HSEsol gives Cd3ZnSe4 (space group P-43m) a conventional cell volume (8 atoms) of 211.5 Å³ and a volume per atom of 26.44 Å³.
SevenNet-l3i5 (machine-learned potential) predicts that TiSiO4 (space group Cmmm) has a conventional cell volume (Z = 2) of 112.0 Å³.
PBEsol+D3 predicts that LiCuAl2Se2S2 (space group C2) has a unit cell volume of 317.7 Å³ and a number of atoms in the cell of 16.
r2SCAN+rVV10 gives YOs2Si2 (space group I4/mmm) a unit-cell volume (10 atoms) of 165.5 Å³.
r2SCANh gives SrRu2Rh2B4 (space group P-4) a volume of the conventional unit cell of 226.1 Å³, a number of formula units Z of 2 and a volume per atom of 12.56 Å³.
HSE06 predicts that HfNi2Si3 (space group P-4m2) has a conventional cell volume (Z = 1) of 88.06 Å³.
PBEsol predicts that NaBaAlH6 (space group F-43m) has a unit cell volume of 434.9 Å³ and a number of formula units Z of 4.
PBEsol gives FeNi2O3 (space group P-3m1) (remark: not the ground state) a unit cell volume (Z = 1) of 54.37 Å³ and a volume per atom of 9.062 Å³.
r2SCAN predicts that CrMoN2 (space group Pmn21) has a unit cell volume (Z = 4) of 151.5 Å³.
HISS gives Ca2NiN2 (space group C2/m) a unit-cell volume (Z = 4) of 304.6 Å³ and a volume per atom of 15.23 Å³.
PBEsol gives Fe5Co2Ni (space group P42/mmc) a unit-cell volume of 176.5 Å³ and a number of atoms in the cell of 16.
r2SCAN gives Ti3Au2C2 (space group R-3m) a conventional cell volume (hexagonal axes) of 282.2 Å³, a number of formula units Z of 3 and a volume per atom of 13.44 Å³.
r2SCAN gives Sr2CdAg4Ga3 (space group P-4m2) a unit-cell volume (10 atoms) of 225.9 Å³ and a volume per atom of 22.59 Å³.
PBE gives alpha-Sn (space group Fd-3m) a unit cell volume of 293.3 Å³, a number of atoms in the cell of 8 and a volume per atom of 36.66 Å³.
r2SCAN gives ordered Ga0.25Al0.75As0.75Sb0.25 (space group Cm) a cell volume V of 389.4 Å³, a number of atoms in the cell of 16 and a volume per atom of 24.33 Å³.
PET-OMAD-S+D3(BJ) (machine-learned potential) predicts that ZnTe has a cell volume of 215.8 Å³, a number of atoms in the cell of 8 and a volume per atom of 26.97 Å³.
PBEsol predicts that Y2Al3N5 (space group I4/mmm) has a cell volume (20 atoms) of 224.3 Å³.
r2SCAN+U+rVV10 gives RbTlMoBr6 (space group P-31c) a cell volume (Z = 2) of 653.4 Å³.
r2SCAN predicts that Co3Al (space group Fm-3m) has a unit cell volume of 180.3 Å³ and a number of atoms in the cell of 16.
CHGNet 0.3.0 (machine-learned potential) predicts that hexagonal Na3Sb (space group P63/mmc) has a conventional cell volume of 242.9 Å³ and a number of formula units Z of 2.
PBE gives Ba2PbP2 (space group P-4m2) a unit cell volume (5 atoms) of 170.0 Å³.
r2SCAN+U+rVV10 gives LiNiBr3 (space group R3c) a unit cell volume (hexagonal axes, Z = 6) of 653.7 Å³.
PBEsol predicts that ZnSe (space group Pmmn) has a cell volume (12 atoms) of 293.2 Å³.
PBEsol gives Ba2SrBi2 (space group P-3m1) a cell volume V (5 atoms) of 215.4 Å³ and a volume per atom of 43.07 Å³.
r2SCAN predicts that La2Pt3As (space group Fmmm) has a conventional cell volume of 1094 Å³, a number of atoms in the cell of 48 and a volume per atom of 22.79 Å³.
r2SCAN gives Lu4SnC2P (space group P-6m2) a unit-cell volume of 154.3 Å³, a number of formula units Z of 1 and a volume per atom of 19.28 Å³.
PBE+D3(BJ) gives ordered CsAuBr1.5Cl1.5 (space group Fmm2) a conventional cell volume of 1293 Å³, a number of atoms in the cell of 40 and a volume per atom of 32.32 Å³.
r2SCAN+rVV10 predicts that BeGa2I4 (space group P1) has a unit cell volume (7 atoms) of 259.8 Å³ and a volume per atom of 37.12 Å³.
PET-OMat-S (machine-learned potential) predicts that Co5Ag6Al (space group P3m1) has a unit-cell volume (12 atoms) of 178.4 Å³ and a volume per atom of 14.87 Å³.
r2SCAN predicts that Pd3HgPbSe2 (space group R-3m) has a cell volume V (hexagonal axes, Z = 3) of 444.1 Å³.
r2SCAN predicts that DyEr3 (space group P63/mmc) has a unit cell volume of 251.5 Å³, a number of formula units Z of 2 and a volume per atom of 31.44 Å³.
PBEsol predicts that MnAc2O4 (space group I4/mmm) has a cell volume V (Z = 2) of 200.4 Å³ and a volume per atom of 14.31 Å³.